When ErPt2 on O-terminated diamond(001) is calculated with DFT (r2SCAN), the specific interface energy γ_i is -3.42 J/m^2. When a WP2/GaN(10-10) stack is calculated with DFT (r2SCAN), the specific interface energy γ_i is 1.64 J/m^2. When a Rh2Si/GaSb(110) stack is calculated with DFT (r2SCAN), the specific interface energy γ_i is 0.69 J/m^2. We ran DFT (r2SCAN) on TaNi2 on AlGaN2(10-10) and found that its specific interface energy γ_i is 1.59 J/m^2. We ran DFT (r2SCAN) on a Hf2Si/3C-SiC(001) stack and found that its specific interface energy γ_i is 2.04 J/m^2. When a Zr2Pd/ZnO(0001) stack is calculated with DFT (r2SCAN), the specific interface energy γ_i is -4.09 J/m^2. When a PtGe2/AlGaN2(0001) stack is calculated with DFT (r2SCAN), the specific interface energy γ_i is 1.37 J/m^2. We ran DFT (r2SCAN) on a Nb2Se3/β-Ga2O3(100) stack and found that its specific interface energy γ_i is 0.79 J/m^2.